DFT results

Q: What does r2SCAN give for monoclinic LiZnSbO4 (space group C2/m)?
A: The volume of the unit cell (28 atoms) is 296.5 Å³ and the volume per atom is 10.59 Å³.

Task: estimate the HSEsol result for monoclinic Na2Li2Sr2CaSi2N6 (space group Cm).
Answer: volume of the unit cell (30 atoms) 396.0 Å³

Q: What does PBE+U give for trigonal ScMo4Cr2O17 (space group P-3m1)?
A: The volume of the unit cell (Z = 1) is 336.5 Å³ and the volume per atom is 14.02 Å³.

Q: What does rev-vdW-DF2 give for rhombohedral SnSi6C5Ge2 (space group R3m)?
A: The volume of the unit cell (hexagonal axes) is 599.9 Å³ and the number of atoms in the cell is 42.